First-principles data

compound, symmetry, case, functional, result
HfTa₂NbC₃, R3m, -, PET-OMat-S (machine-learned potential), elastic constant C44 65.70 GPa; Poisson's ratio (Hill average) 0.305; longitudinal speed of sound in a polycrystal 5.483 km/s; transverse speed of sound in a polycrystal 2.903 km/s; elastic Debye temperature 411.7 K
V3GaC, Pm-3m, on the lattice of Ti3GaC, r²SCAN, elastic constant C44 79.09 GPa; largest spin moment on one atom 1.279 μB; Poisson's ratio (Hill average) 0.099; longitudinal speed of sound in a polycrystal 6.192 km/s; transverse speed of sound in a polycrystal 4.130 km/s; elastic Debye temperature 554.4 K
In2GaBN4, I-42m, -, PET-OMAD-S (machine-learned potential), elastic constant C44 118.3 GPa; Poisson's ratio (Hill average) 0.284; longitudinal speed of sound in a polycrystal 6.746 km/s; transverse speed of sound in a polycrystal 3.708 km/s; elastic Debye temperature 545.1 K
CaMg8Rh4, I4/mmm, -, PBEsol, elastic constant C44 24.79 GPa; Poisson's ratio (Hill average) 0.306
ordered BeS₀.₂Te₀.₈, R3m, -, MACE-MPA-0 (machine-learned potential), elastic constant C44 30.72 GPa; Poisson's ratio (Hill average) 0.271; longitudinal speed of sound in a polycrystal 4.865 km/s; transverse speed of sound in a polycrystal 2.725 km/s; elastic Debye temperature 324.8 K
CsNbS₂, P-6m2, -, PET-MAD-S 1.6 (machine-learned potential), elastic constant C44 34.27 GPa; Poisson's ratio (Hill average) 0.253; longitudinal speed of sound in a polycrystal 5.045 km/s; transverse speed of sound in a polycrystal 2.900 km/s; elastic Debye temperature 339.1 K
Ta₂Co₉Ni, P4/mmm, -, EAM (force field), elastic constant C44 108.2 GPa; Poisson's ratio (Hill average) 0.332; longitudinal speed of sound in a polycrystal 5.241 km/s; transverse speed of sound in a polycrystal 2.627 km/s; elastic Debye temperature 383.6 K
Mg₂Cd₄SeTe₅, P3m1, -, PET-MAD-S 1.6 (machine-learned potential), elastic constant C44 10.61 GPa; Poisson's ratio (Hill average) 0.352; longitudinal speed of sound in a polycrystal 3.315 km/s; transverse speed of sound in a polycrystal 1.583 km/s; elastic Debye temperature 164.3 K
TaNb₃VN₅, P3m1, -, PET-OMat-S (machine-learned potential), elastic constant C44 182.5 GPa; Poisson's ratio (Hill average) 0.231; longitudinal speed of sound in a polycrystal 8.107 km/s; transverse speed of sound in a polycrystal 4.794 km/s; elastic Debye temperature 719.4 K
HfAuGa, F-43m, -, PBEsol, elastic constant C44 72.88 GPa; Poisson's ratio (Hill average) 0.322; longitudinal speed of sound in a polycrystal 4.109 km/s; transverse speed of sound in a polycrystal 2.107 km/s; elastic Debye temperature 259.7 K
In₅NAs₂Sb₂, R3m, -, MACE-MPA-0 (machine-learned potential), elastic constant C44 12.89 GPa; Poisson's ratio (Hill average) 0.383; Vickers hardness (empirical estimate) 1.860 GPa; longitudinal speed of sound in a polycrystal 3.415 km/s; transverse speed of sound in a polycrystal 1.486 km/s; elastic Debye temperature 162.2 K
Nb5Ni, P4/mmm, -, PET-OMat-S (machine-learned potential), elastic constant C44 17.10 GPa; Poisson's ratio (Hill average) 0.438; longitudinal speed of sound in a polycrystal 4.927 km/s; transverse speed of sound in a polycrystal 1.632 km/s; elastic Debye temperature 214.6 K
ZrNiCuAl, F-43m, -, PBEsol, "elastic constant C44 62.76 GPa; Drude plasma energy (mean over directions) 3.476 eV; resistivity times mean free path, ρλ (mean over directions) 16.92 10⁻¹⁶ Ω m²; Poisson's ratio (Hill average) 0.350; longitudinal speed of sound in a polycrystal 5.655 km/s; transverse speed of sound in a polycrystal 2.717 km/s"
Sn₂PtSe₆, P-3m1, in the unit cell of Sn₂PtS₆, r2SCAN+rVV10, elastic constant C44 21.62 GPa; Poisson's ratio (Hill average) 0.320
BaRhAsO6, P312, -, PBEsol, elastic constant C44 35.56 GPa; largest spin moment on one atom 0.891 μB; Poisson's ratio (Hill average) 0.325; longitudinal speed of sound in a polycrystal 5.468 km/s; transverse speed of sound in a polycrystal 2.787 km/s; elastic Debye temperature 384.5 K
BaAuInGe₂, I4mm, -, MACE-MPA-0 (machine-learned potential), elastic constant C44 23.85 GPa; Poisson's ratio (Hill average) 0.344; longitudinal speed of sound in a polycrystal 3.166 km/s; transverse speed of sound in a polycrystal 1.542 km/s; elastic Debye temperature 175.2 K
Cs2MgZnP2, P-4m2, -, PET-OMat-S (machine-learned potential), elastic constant C44 9.98 GPa; Poisson's ratio (Hill average) 0.201; longitudinal speed of sound in a polycrystal 3.156 km/s; transverse speed of sound in a polycrystal 1.931 km/s; elastic Debye temperature 204.1 K
Xe, Fm-3m, 4 GPa, r2SCAN+D3(BJ), elastic constant C44 15.44 GPa; Poisson's ratio (Hill average) 0.308